At the BLYP level, orthorhombic osmium diboride [Pmmn] shows a volume of the conventional unit cell (Z = 2) of 57.48 Å³.
At the PET-OMat-S (machine-learned potential) level, Cd₃Mg₂S₄Te [R3m] shows a volume of the conventional unit cell (hexagonal axes, 30 atoms) of 809.6 Å³ and a volume per atom of 26.99 Å³.
At the DFT-r2SCAN level, CaCu₂O₄Zn [P4₂/mmc] shows a volume of the conventional unit cell (16 atoms) of 175.0 Å³.
According to PET-OMAD-S (machine-learned potential), AlGa₄InN₆ [P3m1] has a volume of the conventional unit cell (Z = 1) of 142.6 Å³ and a volume per atom of 11.89 Å³.
At the r2SCAN+D4 level, Au₄P₂S₆ [C2/m] shows a volume of the conventional unit cell (24 atoms) of 542.9 Å³.
According to MACE-MPA-0 (machine-learned potential), Cu₄Li₃NbO₈ [C2/m] has a volume of the conventional unit cell (Z = 2) of 322.5 Å³.
At the Stillinger-Weber (force field) level, Cd5SSeTe3 [R3m] shows a volume of the conventional unit cell (hexagonal axes) of 921.7 Å³ and a number of formula units Z of 3.
According to PET-MAD-S 1.6 (machine-learned potential), Au₂In₂MgSr [P-3m1] has a volume of the conventional unit cell of 142.8 Å³ and a number of atoms in the cell of 6.
According to DFT-r2SCAN, BiCuPdSe₃ [P2₁2₁2₁] has a volume of the conventional unit cell (Z = 4) of 554.6 Å³ and a volume per atom of 23.11 Å³.
At the DFT-r2SCAN level, N₂₄OP₁₂Zn₈ [P-43m] shows a volume of the conventional unit cell (Z = 1) of 516.1 Å³.
According to DFT-r2SCAN, Zr2CoPd3Ge3 [Amm2] has a volume of the conventional unit cell of 288.9 Å³ and a number of atoms in the cell of 18.
At the r2SCAN+rVV10 level, Ag₂MgSiTe₄ [I-42m] shows a volume of the conventional unit cell of 492.8 Å³, a number of formula units Z of 2 and a volume per atom of 30.80 Å³.
At the r2SCAN+D3(BJ) level, SSeW₃ [Cmcm] shows a volume of the conventional unit cell of 344.8 Å³ and a number of atoms in the cell of 20.
According to vdW-DF-cx, chalcopyrite lithium indium telluride has a volume of the conventional unit cell (Z = 4) of 531.2 Å³.
According to DFT (LDA), Ba₃Sr [P-6m2] has a volume of the conventional unit cell of 207.7 Å³, a number of formula units Z of 1 and a volume per atom of 51.93 Å³.
At the revTPSS level, Fe₂Ga₃ [P-3m1] shows a volume of the conventional unit cell of 70.70 Å³ and a number of formula units Z of 1.
At the DFT-PBEsol level, Ge₂La₂Mg [P4/mbm] shows a volume of the conventional unit cell (Z = 2) of 251.5 Å³.
At the WC level, Rb2TlAs [Amm2] shows a volume of the conventional unit cell of 310.5 Å³ and a number of formula units Z of 2.
According to DFT-r2SCAN, Cs₂N₂Te [R-3m] has a volume of the conventional unit cell (hexagonal axes) of 543.6 Å³ and a number of formula units Z of 3.
At the DFT-PBEsol level, In₂O₆W [I-42m] shows a volume of the conventional unit cell (18 atoms) of 233.4 Å³ and a volume per atom of 12.97 Å³.
At the DFT-PBEsol level, thortveitite-type magnesium diphosphate shows a volume of the conventional unit cell (Z = 2) of 234.8 Å³ and a volume per atom of 10.67 Å³.
According to PET-OMAD-S+D3(BJ) (machine-learned potential), YSc2N3 [P-3m1] has a volume of the conventional unit cell (6 atoms) of 71.23 Å³.
According to r2SCAN+rVV10, Bi₂InK₃ [Ibam] has a volume of the conventional unit cell of 981.4 Å³ and a number of atoms in the cell of 24.
According to PET-OMAD-S (machine-learned potential), Mg2AgPdSb2 [P-4m2] has a volume of the conventional unit cell (Z = 1) of 128.9 Å³.
According to DFT-r2SCAN, Ca3Mg2In3 [Immm] has a volume of the conventional unit cell (Z = 2) of 422.5 Å³.
At the DFT-r2SCAN level, Hf₂SnTa [Cmcm] shows a volume of the conventional unit cell (16 atoms) of 326.8 Å³.
According to DFT-r2SCAN, AuBaGa₃ [I4mm] has a volume of the conventional unit cell (Z = 2) of 226.3 Å³.
At the r2SCAN+rVV10 level, AgAu₂Bi₂K₃ [C2/m] shows a volume of the conventional unit cell (Z = 2) of 485.6 Å³.
According to DFT-PBEsol, AlInRb₂S₄ [P2/m] has a volume of the conventional unit cell of 184.5 Å³, a number of formula units Z of 1 and a volume per atom of 23.06 Å³.
According to DFT-r2SCAN, GeSiZr₂ [Immm] has a volume of the conventional unit cell of 150.8 Å³, a number of atoms in the cell of 8 and a volume per atom of 18.86 Å³.
According to DFT-r2SCAN, TiSi (titanium monosilicide) [P4/nmm] has a volume of the conventional unit cell of 60.15 Å³ and a number of formula units Z of 2.
At the PBE+U level, BaDyFe₄O₇ [P2₁] shows a volume of the conventional unit cell of 374.4 Å³ and a number of atoms in the cell of 26.